Calculated properties

At the r2SCAN level, La₁₂Fe₆In in No. 204 shows a Vzz at the La nucleus of -9.59 ×10²¹ V/m², an asymmetry parameter of the electric field gradient at La of 0.68, an unsigned quadrupole coupling constant (QCC) of La of 47.8 MHz, a highest zero-field quadrupole resonance frequency of the La nuclei of 9.74 MHz, a Vzz at the Fe nucleus of -2.98 ×10²¹ V/m² and an asymmetry parameter of the electric field gradient at Fe of 0.80.

At the r2SCAN level, CrFePt₂ in No. 119 shows an unscreened Drude plasma energy of 4.29 eV, a smallest eigenvalue of the unscreened plasma frequency tensor of 3.63 eV, a plasmonic quality factor −ε1/ε2 at 633 nm of 0.06, a total solar absorptance of an opaque surface of 38 %, a visible light transmittance of a 10 nm film of 15 % and a spectral width of the indefinite-permittivity range of 0.00 eV.

At the r2SCAN level, La₂RhGe₂ in No. 12 shows a bulk modulus of 77 GPa.

At the r²SCAN+rVV10 level, Ba2Sb2S5 in Ima2 shows an average Ba Bader charge of 1.52 e, an average Sb Bader charge of 1.18 e and an average S Bader charge of -1.08 e.

According to rev-vdW-DF2, zinc-blende ZnSe in No. 216 has a bulk modulus of 60 GPa. Experimentally, it has a bulk modulus of 62.4 GPa (zincblende).

According to r²SCAN shifted to the HSE06 gap, RbPa(BO3)2 in C2/c has a direct absorption edge (α = 1 μm⁻¹) of 5.27 eV, a calculated absorption onset energy minus bandgap of 0.11 eV, a direct absorption edge (α = 10 μm⁻¹) of 5.70 eV, a direct absorption coefficient at 589 nm of 0.00 per μm and a limiting efficiency of a 0.5-micrometre-thick solar cell based on the direct absorption spectrum of 0.0 %.

According to HSE06, the S self-interstitial in scandium oxysulfide (Sc₂O₂S) in No. 194 has an ε(2+/1+) − Ev of 0.56 eV, an Ec − ε(2+/1+) of 2.62 eV, an ε(1+/0) − Ev of 0.72 eV and an Ec − ε(1+/0) of 2.46 eV.

According to HSE12s, a (110) slab of HgSb₂ in No. 141 (8.2 Å film) has a calculated Eg^dir of 0.829 eV.

At the r²SCAN+rVV10 level, Rb2MgCl4 in I4/mmm shows an average Rb Bader charge of 0.87 e, an average Mg Bader charge of 1.74 e and an average Cl Bader charge of -0.87 e.

At the the study of a molecule's splitting in DFT (r²SCAN, on a path from the gas that only a learned potential relaxed) level, the (111) surface of Hf3TaGa2 in Fmm2 (remark: on the second side of (111)) shows a r2SCAN activation energy for H₂ dissociation from the gas phase of 0 eV.

According to r2SCAN, Ag₅Rh₂F₁₂ in No. 12 has an effective mass of electrons of 7.00 m0.

At the r²SCAN+rVV10 level, LaPtSb in No. 194 shows a ρλ product along the least favorable axis of 126 ×10⁻¹⁶ Ω m².

At the r2SCAN level, Ba₂RhAgIn₆ in No. 164 shows a ρλ product along the least favorable axis of 23.0 ×10⁻¹⁶ Ω m².

At the AMSET without the carriers' screening of phonons (r²SCAN's bands fitted to HSE06's, with spin-orbit coupling) level, CuAu-ordered GaAlAs₂ shows a Seebeck coefficient calculated with AMSET at 900 K and an electron concentration of 10¹⁹ cm⁻³ of -379 uV/K, an intrinsic electron–polar-phonon scattering rate at 900 K of 43.8 per ps, a relative contribution of polar optical phonons to electron scattering in the pure crystal at 900 K of 85 % and an AMSET n-type conductivity at 900 K for n = 10¹⁹ cm⁻³ of 159 S/cm.

According to Boltzmann equation in r²SCAN+rVV10, Sr₂In₂S₅ in No. 164 has a relative coherence contribution to the lattice thermal conductivity at 300 K (BTE, r2SCAN) of 2.10 %, a κL,max/κL,min (r2SCAN+vdW, 300 K) of 4.22, a lowest principal lattice thermal conductivity at 300 K from the phonon Boltzmann equation with r2SCAN force constants of 1.69 W m-1 K-1, an average frequency-normalised phonon broadening at 300 K from r2SCAN including dispersion interactions of 1.8 % and a mean κ_lat at T = 300 K obtained by solving the phonon Boltzmann equation with r2SCAN force constants of 5.33 W m-1 K-1.

At the r²SCAN shifted to the HSE06 gap level, zeta-vanadium pentoxide in No. 12 shows a direct absorption edge (α = 1 μm⁻¹) of 3.28 eV, a calculated absorption onset energy minus bandgap of 0.43 eV, a direct absorption edge (α = 10 μm⁻¹) of 3.40 eV, a direct absorption coefficient at 589 nm of 0.00 per μm and a limiting efficiency of a 0.5-micrometre-thick solar cell based on the direct absorption spectrum of 2.0 %.

According to PBEsol+DMFT, MnIrPt₆ in No. 139 (+2.4% biaxial strain in the (001) plane) has a largest persistent d-electron local moment in the paramagnet of 4.301 Bohr magnetons and a largest instantaneous d-electron local moment of 4.371 Bohr magnetons.

At the HSE06 level, W6Mo3Cr3C7N5 in P1 shows a calculated bandgap energy of 0.00 eV.

According to r²SCAN and HSE06, Li₂CoGeS₄ in No. 7 has a strongest infrared line wavenumber of 390 cm⁻¹, a band strength A of the most intense IR absorption of 408 km/mol, a ΣI_IR of 2468 km/mol and a max. polar LO freq. of 445 cm⁻¹.

According to r²SCAN+rVV10 shifted to the HSE06 gap, Al₂Se₂S in No. 44 has a direct absorption edge (α = 1 μm⁻¹) of 3.78 eV, a calculated absorption onset energy minus bandgap of 0.61 eV, a direct absorption edge (α = 10 μm⁻¹) of 4.79 eV, a direct absorption coefficient at 589 nm of 0.00 per μm and a limiting efficiency of a 0.5-micrometre-thick solar cell based on the direct absorption spectrum of 0.4 %.

According to HSE06, Y₂Fe₂BC in No. 74 has a calculated bandgap energy of 0.00 eV.

According to r²SCAN+U, K₃Ti₈O₁₇ in No. 8 has a conduction-band density-of-states effective mass of 5.1 m0, an effective density of states in the conduction band at 300 K of 2.9e+20 per cm³, an energy distance to the next-lowest conduction band with the same spin orientation of 0.05 eV, an E_CBM(opposite spin) − E_CBM of 0.02 eV, an effective mass (holes) of 18 m0 and a valence band DOS mass of 7.4 m0.

At the HSE06 level, Li₂MgGa₄Te₈ in No. 1 shows a calculated minimum direct energy gap of 2.37 eV and a calculated Eg (with SOC) of 2.07 eV.

According to r²SCAN+rVV10 with HSE06 band edges, rhombohedral Ba₃As₂O₈(01-15) on top of tetragonal copper indium diselenide (103) has a valence band lineup (Ba₃As₂O₈ measured from CuInSe₂) of -3.68 eV and a conduction band lineup (Ba₃As₂O₈ measured from CuInSe₂) of 1.85 eV.

According to r2SCAN, ScAg₄ in No. 139 has a L* (CIELAB colour) of 78, an a* value of -2, a CIELAB b* of 0.00 and a CIELAB chroma of 2.

At the r2SCAN level, a neutral Ga vacancy defect in InGa₇N₈ in No. 8 (site 2a at 0.5 0 0.01, Ga-rich) shows a ΔEf without atomic relaxation of 8.02 eV and a variation of the total magnetic moment of 3 Bohr magnetons.

At the r²SCAN+U+rVV10 level, CsTl₂FeCl₅ in No. 140 shows an ab-plane effective electron mass of 10 m0 and an electron effective mass along c of 6.6 m0.

At the PET-OMat-S+D3(BJ) (machine-learned potential) level, Ga3AlN2P2 in Cm (-0.75% uniaxial strain along [010]) shows a lowest zone-center optical phonon frequency (negative if imaginary) of 79.29 cm⁻¹.

At the r²SCAN+rVV10 level, a monoclinic alumina(100)/fcc copper(100) stack (remark: this method missed its lab check) shows a static εzz of the film (z along the normal) of 8.12.

At the HSE06 with spin–orbit coupling level, n-type conduction in HgZn₂Se₃ in No. 9 shows a (PF/τ)_max (300 K) of 1.3 ×10¹⁰ W/(m K² s), a (PF/τ)_max (600 K) of 3.4 ×10¹⁰ W/(m K² s) and a (PF/τ)_max (900 K) of 6.2 ×10¹⁰ W/(m K² s).

At the r2SCAN level, Mg₃GaN in No. 221 shows an average Mg Bader charge of 1.62 e, an average Ga Bader charge of -2.31 e and an average N Bader charge of -2.57 e.

At the HSE06 level, KTi₂Br₆ in No. 12 shows a calculated minimum direct energy gap of 0.80 eV.